Computed values

With r2SCAN+rVV10, we obtain for Fd-3m Si(111) on I-42d MgGeAs2(110) a shortest distance across of 2.34 Å.